Computed values

DFT-HSE06 run on SnAuPr (P6_3mc), hole transport finished: Seebeck coefficient S at T = 300 K and doping concentration 1e+18 cm⁻³ = -21 μV K⁻¹, Seebeck coefficient S at T = 300 K and doping concentration 1e+19 cm⁻³ = -21 μV K⁻¹, Seebeck coefficient S at T = 300 K and doping concentration 1e+20 cm⁻³ = -10 μV K⁻¹
G0W0+BSE run on CsOsF6 (R-3) finished: exciton binding energy (lowest direct state) = 5.005 eV, photon energy of the first optically allowed exciton resonance = 5.968 eV, RI at 589 nm (incl. excitons) = 1.456
DFT-r2SCAN run on AuPd6Mn2 (Fmmm) finished: DOS at E_F with SOC = 0.51 per eV per atom
r2SCAN+rVV10 run on K2CaPbSb2 (Ibam) finished: volume = 37.9 Å3/atom
PET-MAD-S 1.6 (machine-learned potential) run on ordered Ru2Si1.5Ge1.5 (C222) finished: formation energy per atom = -0.43 eV atom⁻¹
r2SCAN+rVV10 run on C14H15ClN2 (P21) finished: electron density-of-states effective mass = 13 m₀, effective conduction band density of states (300 K) = 1.2e+21 per cm³, gap to the next-higher conduction band = 0.00 eV, hole effective mass = 8.1 m₀, DOS effective mass m*_DOS (holes) = 6.0 m₀, valence band effective density of states N_v at 300 K = 3.7e+20 per cm³
r2SCAN+U run on MoMg3Cu4O8 (R-3m), temperature: 300, grain: 50 finished: phonon thermal conductivity in the c direction at 300 K from the BTE with r2SCAN+U force constants = 3.67 W/(m K), r2SCAN+U lattice thermal conductivity at 300 K for a grain size of 50 nm, normalized to the bulk value = 88 %
DFT-r2SCAN run on InAg2YO4 (P-3m1) finished: root-mean-square displacement of oxygen along the c axis at 298 K = 0.082 Å, O RMS displacement ⊥ c at 298 K = 0.090 Å
DFT-r2SCAN run on TaLaCa2O6 (R-3) finished: pressure derivative of the band gap = 4.7 meV/GPa, calculated slope of E_g versus the natural logarithm of volume = -0.62 eV, calculated dE_g^dir/d ln V = -0.68 eV, bulk modulus = 132 GPa
DFT-r2SCAN run on Al2Fe7La3 (R-3m) finished: La 5d PDOS at E_F (states/eV/La atom) = 0.56, La 4f PDOS at E_F (states/eV/La atom) = 0.083, Fe 3d PDOS at E_F (states/eV/Fe atom) = 0.66, Al 3p PDOS at E_F (states/eV/Al atom) = 0.23
DFT-r2SCAN run on ErNaCs2F6 (Fm-3m) finished: Cs RMS displacement per axis at 298 K = 0.124 Å, Na RMS displacement per axis at 298 K = 0.116 Å, Er RMS displacement per axis at 298 K = 0.094 Å, F RMS displacement per axis at 298 K = 0.138 Å
DFT-r2SCAN run on InNbTiC (P-6m2) finished: mean interband ε″ (800–2500 nm) = 34